When HfVGe2 (R-3m) is calculated with LDA (VWN), the net magnetic moment is 0.00 μB per formula unit.
We ran r²SCAN on Hf8CoPd9Sn8 (F-43m) (remark: the magnetic order is undecided) and found that its magnetic moment per formula unit is 0.00 μB.
When U2PdC2 (I4/mmm) is calculated with HSE, the magnetic moment is 3.87 μB/formula unit.
We ran r²SCAN on BaPdF5 (P-1) and found that its M_tot per f.u. is 0.00 Bohr magnetons.
When CuInF4 (R-3m) is calculated with GGA-PBEsol, the total magnetic moment is 0.15 μB/formula unit.
We ran r²SCAN on Sc3Bi2Se (Immm) and found that its magnetic moment is 0.00 μB/formula unit.
We ran HSEsol on CsTlTi2O5 (Cm) and found that its net moment is 0.00 μB/formula unit.
We ran GGA-PBEsol on anti-CdCl2-type Cs2O (R-3m) and found that its net magnetic moment is 0.00 μB per formula unit.
We ran r²SCAN on Na3Mn2InSe6 (C2/m) and found that its net moment is 8.00 μB/formula unit.
When ThUSb4 (P4mm) is calculated with r2SCAN+rVV10, the magnetic moment is 0.00 μB/formula unit.
When Fe3Sn (P6_3/mmc) is calculated with HSEsol, the total spin moment is 8.52 μB/formula unit.
When AlSi4C4N (P3m1) is calculated with r²SCAN, the total spin moment per formula unit is 0.00 μB.